{"formula": "YPd3O6", "sg": "Cmmm", "xc": "DFT (r2SCAN)", "volume dependence of the magnetic moment, ∂ln m/∂ln V": -0.37, "bulk modulus under hydrostatic loading [GPa]": 194}
{"formula": "Ni3MnSe4", "sg": "P-43m", "xc": "DFT (r2SCAN)", "volume dependence of the magnetic moment, ∂ln m/∂ln V": 0.89, "bulk modulus under hydrostatic loading [GPa]": 40.3}
{"formula": "cubic Ir7Mn", "sg": "Fm-3m, no. 225", "xc": "DFT (r2SCAN)", "volume dependence of the magnetic moment, ∂ln m/∂ln V": 0.82, "bulk modulus under hydrostatic loading [GPa]": 333}
{"formula": "tetragonal Sn3Y4La2O2", "sg": "I4/mmm, no. 139", "xc": "DFT (r2SCAN)", "volume dependence of the magnetic moment, ∂ln m/∂ln V": -0.39, "bulk modulus under hydrostatic loading [GPa]": 73.8}
{"formula": "trigonal CoBPO6H2", "sg": "P3121, no. 152", "xc": "r²SCAN+U", "volume dependence of the magnetic moment, ∂ln m/∂ln V": -0.01, "bulk modulus under hydrostatic loading [GPa]": 101}
{"formula": "orthorhombic GaPt3Ni", "sg": "Cmcm, no. 63", "xc": "DFT (r2SCAN)", "volume dependence of the magnetic moment, ∂ln m/∂ln V": 1.30, "bulk modulus under hydrostatic loading [GPa]": 227}
{"formula": "hexagonal Co5Mo", "sg": "P-62m, no. 189", "xc": "DFT (r2SCAN)", "volume dependence of the magnetic moment, ∂ln m/∂ln V": 1.53, "bulk modulus under hydrostatic loading [GPa]": 219}
{"formula": "NdVGe3", "sg": "P63/mmc", "xc": "DFT (r2SCAN)", "remark": "4f moments left out", "volume dependence of the magnetic moment, ∂ln m/∂ln V": 2.28, "bulk modulus under hydrostatic loading [GPa]": 92.5}
{"formula": "tetragonal Co2CaGeAs", "sg": "I4mm, no. 107", "xc": "DFT (r2SCAN)", "volume dependence of the magnetic moment, ∂ln m/∂ln V": 3.04, "bulk modulus under hydrostatic loading [GPa]": 90.3}
{"formula": "La2MnIr3Si4", "sg": "P-4m2", "xc": "DFT (r2SCAN)", "volume dependence of the magnetic moment, ∂ln m/∂ln V": 1.00, "bulk modulus under hydrostatic loading [GPa]": 146}
{"formula": "orthorhombic SnInLa2", "sg": "Imma, no. 74", "xc": "DFT (r2SCAN)", "volume dependence of the magnetic moment, ∂ln m/∂ln V": 0.25, "bulk modulus under hydrostatic loading [GPa]": 53.5}
{"formula": "orthorhombic FeW3B4", "sg": "Pmm2, no. 25", "xc": "DFT (r2SCAN)", "volume dependence of the magnetic moment, ∂ln m/∂ln V": 1.48, "bulk modulus under hydrostatic loading [GPa]": 321}
{"formula": "cubic Al3Fe2Si", "sg": "Fd-3m, no. 227", "xc": "DFT (r2SCAN)", "volume dependence of the magnetic moment, ∂ln m/∂ln V": 4.24, "bulk modulus under hydrostatic loading [GPa]": 134}
{"formula": "monoclinic NaCu2Se2O10H2", "sg": "C2/m, no. 12", "xc": "DFT (r2SCAN)", "volume dependence of the magnetic moment, ∂ln m/∂ln V": -0.07, "bulk modulus under hydrostatic loading [GPa]": 47.0}
{"formula": "tetragonal MgSc3", "sg": "P4/mmm, no. 123", "xc": "DFT (r2SCAN)", "volume dependence of the magnetic moment, ∂ln m/∂ln V": 0.28, "bulk modulus under hydrostatic loading [GPa]": 52.2}
{"formula": "Y2MnFeSi2", "sg": "P-4m2", "xc": "DFT (r2SCAN)", "volume dependence of the magnetic moment, ∂ln m/∂ln V": 0.86, "bulk modulus under hydrostatic loading [GPa]": 87.0}